SbAsS3 (space group Pnma), (001) surface, ending in S over AsS; r2SCAN+rVV10; directionally averaged tensile surface stress: 0.1 N/m
monoclinic C₈H₆Br₂Cl₂CuN₄ (011) (space group P2₁/c), Cl termination above N, half a layer of C₂H₂, C, Cl and C; r2SCAN+rVV10; directionally averaged tensile surface stress: 0.0 N/m
hexagonal Zr₅Si₃N (101̄0) (space group P6₃/mcm), Si termination above Zr; r²SCAN; directionally averaged tensile surface stress: 3.0 N/m
monoclinic Cs₅FeO₄ (100) (space group P2₁/c), Cs termination above O and Cs; r2SCAN+U+rVV10 (remark: The ionisation energy lies outside the usual range, so it may be wrong); directionally averaged tensile surface stress: 0.4 N/m
Bi5Ir2O12 (space group C2/m), (10-1) surface, ending in 2 O over Bi; r²SCAN; directionally averaged tensile surface stress: 0.4 N/m
tetragonal La₂RhBi₄ (100) (space group P4̄m2), half a layer of LaBi₂ termination above LaRhBi₂; r2SCAN+rVV10; directionally averaged tensile surface stress: 0.8 N/m
orthorhombic trinickel phosphide (112) (space group Cmcm), NiP termination above 2 Ni; r²SCAN; directionally averaged tensile surface stress: 2.5 N/m
tetragonal La₂BiN (100) (space group P4/nmm), La₂BiN termination above La₂BiN; r2SCAN+rVV10; directionally averaged tensile surface stress: 1.4 N/m
tetragonal Al₂WO₆ (101) (space group P4₂/mnm), O termination above Al, O, O and W; r²SCAN; directionally averaged tensile surface stress: -2.3 N/m
α-VIr (110) (space group Cmmm), V termination above Ir; r²SCAN; directionally averaged tensile surface stress: 3.7 N/m
orthorhombic BaSnS₃ (011) (space group Pnma), Ba termination above S; r2SCAN+rVV10; directionally averaged tensile surface stress: 0.0 N/m
monoclinic Bi₃FeO₇ (100) (space group P2₁), 2 Bi termination above O; r2SCAN+U; directionally averaged tensile surface stress: 1.3 N/m
orthorhombic La₃Cu (021) (space group Cmcm), La termination above LaCu; r²SCAN; directionally averaged tensile surface stress: 0.6 N/m
triclinic C₈H₁₁NO₇ (101̄) (space group P1̄), H termination above H₂O; r2SCAN+rVV10; directionally averaged tensile surface stress: 0.2 N/m
tetragonal Hf₂CuSb₃ (110) (space group P4̄m2), half a layer of Hf₂Sb₂ termination above CuSb; r²SCAN; directionally averaged tensile surface stress: -0.6 N/m
orthorhombic Sm₃Ir (100) (space group Pnma), 2 Sm termination above Ir; r²SCAN; directionally averaged tensile surface stress: 1.5 N/m